Simulation summary

tetragonal TiHg2Cd in #123; r2SCAN; mean Bader basin volume V_Bader of Ti 12.9 Å3; mean Bader basin volume V_Bader of Hg 24.2 Å3; mean Bader basin volume V_Bader of Cd 19.2 Å3
YAlWO6 in P-31c; r2SCAN; mean Bader basin volume V_Bader of Y 12.8 Å3; mean Bader basin volume V_Bader of Al 3.1 Å3; mean Bader basin volume V_Bader of W 8.5 Å3; mean Bader basin volume V_Bader of O 13.6 Å3
monoclinic CsBiGeO4 in #11; r2SCAN; mean Bader basin volume V_Bader of Cs 37.0 Å3; mean Bader basin volume V_Bader of Bi 21.3 Å3; mean Bader basin volume V_Bader of Ge 8.0 Å3; mean Bader basin volume V_Bader of O 17.3 Å3
monoclinic Ca4Co2NiC5 in #12; r2SCAN; mean Bader basin volume V_Bader of Ca 13.7 Å3; mean Bader basin volume V_Bader of Co 19.1 Å3; mean Bader basin volume V_Bader of Ni 18.5 Å3; mean Bader basin volume V_Bader of C 14.9 Å3
monoclinic CoIrSb6 in #12; r2SCAN; mean Bader basin volume V_Bader of Co 13.9 Å3; mean Bader basin volume V_Bader of Ir 22.6 Å3; mean Bader basin volume V_Bader of Sb 26.2 Å3
Li2ZrSe2S in Immm; r2SCAN; mean Bader basin volume V_Bader of Li 3.7 Å3; mean Bader basin volume V_Bader of Zr 13.1 Å3; mean Bader basin volume V_Bader of Se 34.0 Å3; mean Bader basin volume V_Bader of S 29.8 Å3
orthorhombic chromium uranate in #60; r²SCAN+U; mean Bader basin volume V_Bader of Cr 7.6 Å3; mean Bader basin volume V_Bader of U 15.4 Å3; mean Bader basin volume V_Bader of O 12.6 Å3
BaFeSi4O10 in P4/ncc; r²SCAN+U; mean Bader basin volume V_Bader of Ba 24.6 Å3; mean Bader basin volume V_Bader of Fe 16.0 Å3; mean Bader basin volume V_Bader of Si 2.7 Å3; mean Bader basin volume V_Bader of O 17.7 Å3
rhombohedral CsMoCl6 in #160; r²SCAN+U+rVV10; mean Bader basin volume V_Bader of Cs 34.4 Å3; mean Bader basin volume V_Bader of Mo 11.2 Å3; mean Bader basin volume V_Bader of Cl 31.1 Å3
monoclinic Y2NiPdO6 in #14; r²SCAN+U; mean Bader basin volume V_Bader of Y 11.9 Å3; mean Bader basin volume V_Bader of Ni 8.3 Å3; mean Bader basin volume V_Bader of Pd 10.7 Å3; mean Bader basin volume V_Bader of O 11.7 Å3
Cs4RbPu3O12 in I4/mmm; r²SCAN+U; mean Bader basin volume V_Bader of Cs 30.9 Å3; mean Bader basin volume V_Bader of Rb 22.2 Å3; mean Bader basin volume V_Bader of Pu 14.3 Å3; mean Bader basin volume V_Bader of O 14.8 Å3
hexagonal Ti4CuAlC2 in #187; r2SCAN; mean Bader basin volume V_Bader of Ti 9.9 Å3; mean Bader basin volume V_Bader of Cu 19.8 Å3; mean Bader basin volume V_Bader of Al 22.1 Å3; mean Bader basin volume V_Bader of C 12.8 Å3